GGA-PBEsol run on hexagonal ordered Ti₂CS₀.₅Se₀.₅ (P6̄m2, hexagonal) finished: unit-cell volume (8 atoms) = 100.4 Å³, volume per atom = 12.55 Å³